DFT results

Task: estimate the r²SCAN+U result for tetragonal VMgO2 [P4/mmm].
Answer: site magnetic moment (max.) 2.18 μB, net magnetization 0.00 T and energetic preference for ferromagnetism over the lowest-lying alternative ordering -220 meV per magnetic atom

Task: estimate the PBE result for tetragonal PtNi2Fe [I-4m2].
Answer: site magnetic moment (max.) 2.98 μB, net magnetization 1.06 T, absolute spin polarisation at the Fermi level 67 % and energetic preference for ferromagnetism over the lowest-lying alternative ordering 40 meV per magnetic atom